Simulation summary

With r2SCAN+U, we obtain for Bi7Fe3Ti3O21 (Cm) a cell volume V of 893.5 Å³ and a number of formula units Z of 2. Calculations on RhSbS (P213) with DFT (PBEsol) yield a conventional cell volume (Z = 4) of 217.7 Å³. Calculations on Ir₂SiZr (Cmcm) with r2SCAN meta-GGA yield a unit cell volume (Z = 4) of 248.2 Å³. Calculations on BiSSbTe₂ (Cm) with DFT-LDA yield a volume of the unit cell of 289.4 Å³ and a number of formula units Z of 2. Calculations on MnTi₂V₂ (I4/mmm) with HSE06 hybrid DFT yield a unit-cell volume of 140.5 Å³, a number of atoms in the cell of 10 and a volume per atom of 14.05 Å³. Calculations on HgAlSI (P3m1) with HSE06+D3 yield a unit-cell volume (Z = 1) of 122.5 Å³. Calculations on ordered Ga₀.₂Al₀.₈P (I4̄m2) with PW91 yield a unit-cell volume of 418.1 Å³ and a number of atoms in the cell of 20. With MACE-MPA-0 (machine-learned potential), we obtain for Co₃Ni (P6₃/mmc) a volume of the conventional unit cell of 87.17 Å³ and a number of atoms in the cell of 8. Calculations on AgAuLaPd (R3m) with PET-OMat-S (machine-learned potential) yield a unit cell volume (hexagonal axes, Z = 3) of 271.3 Å³. With HSE06 hybrid DFT, we obtain for bismuth telluride (Bi₂Te₃) (Fddd) a unit cell volume of 3018 Å³ and a number of formula units Z of 16. Calculations on theta-dinickel silicide with GFN1-xTB (tight binding) yield a unit cell volume (Z = 2) of 76.26 Å³. Calculations on Cs₄GeP₄Se₁₂ (Pca2₁) with rVV10 yield a cell volume V of 2685 Å³, a number of atoms in the cell of 84 and a volume per atom of 31.96 Å³.